First-principles data

With DFT-r2SCAN, we obtain for HfAu₄Zn₃ [P4/mmm] a volume of the conventional unit cell (8 atoms) of 133.5 Å³.

Calculations on Y₃PS₂ [C2/c] with DFT-PBEsol yield a volume of the conventional unit cell of 502.2 Å³ and a number of formula units Z of 4.

With DFT-r2SCAN, we obtain for Gd₂Ni₈GaGe [Immm] a volume of the conventional unit cell of 332.9 Å³, a number of formula units Z of 2 and a volume per atom of 13.87 Å³.

With optB88-vdW, we obtain for 1T-NiTe2 [P-3m1] a volume of the conventional unit cell (3 atoms) of 70.84 Å³.

With DFT-PBEsol, we obtain for LaMgHfAs₃ [P2₁/m] a volume of the conventional unit cell of 269.9 Å³, a number of formula units Z of 2 and a volume per atom of 22.49 Å³.

With DFT-r2SCAN, we obtain for Ba₂MnSe₄ [Fmmm] (remark: not the ground state) a volume of the conventional unit cell (Z = 4) of 798.0 Å³.

Calculations on face-centered cubic Au with DFT-r2SCAN yield a volume of the conventional unit cell of 70.06 Å³ and a number of atoms in the cell of 4.

Calculations on Mn₂Fe₂PdPt₅Ni₆ [Fmm2] with PET-OMat-S (machine-learned potential) yield a volume of the conventional unit cell of 843.7 Å³, a number of atoms in the cell of 64 and a volume per atom of 13.18 Å³.

Calculations on YHfIr₂ [P4/mmm] with DFT-PBEsol yield a volume of the conventional unit cell (Z = 1) of 73.05 Å³.

With DFT-r2SCAN, we obtain for CrCo₄Ga₃ [P4/mmm] a volume of the conventional unit cell of 92.67 Å³ and a number of atoms in the cell of 8.

With SevenNet-l3i5 (machine-learned potential), we obtain for rock-salt SnSe [Fm-3m] a volume of the conventional unit cell (8 atoms) of 222.6 Å³.

With DFT-r2SCAN, we obtain for Fe6Ge2Si [P-62m] a volume of the conventional unit cell of 109.4 Å³ and a number of formula units Z of 1.

Calculations on Ag₂CdSiSeTe₃ [P1] with DFT-HSE06 yield a volume of the conventional unit cell of 483.3 Å³ and a number of formula units Z of 2.

Calculations on B1 CaTe with DFT (LDA) yield a volume of the conventional unit cell (8 atoms) of 240.3 Å³ and a volume per atom of 30.04 Å³.

Calculations on SrMgHfTiO₆ [Pmm2] with SevenNet-l3i5 (machine-learned potential) yield a volume of the conventional unit cell of 136.0 Å³, a number of atoms in the cell of 10 and a volume per atom of 13.60 Å³.

Calculations on Pd2AsTe3 [P-3m1] with PET-OMat-S (machine-learned potential) yield a volume of the conventional unit cell (Z = 2) of 288.7 Å³.